1. terbium cobalt telluride (Tb6CoTe2) in Pmc21, (010)-oriented surface, outermost layer Tb, subsurface Te: r²SCAN+rVV10 surface energy γ 0.86 J m-2
2. InSr2O3I in P4/nmm, (001)-oriented surface: r²SCAN+rVV10 surface energy γ 0.13 J m-2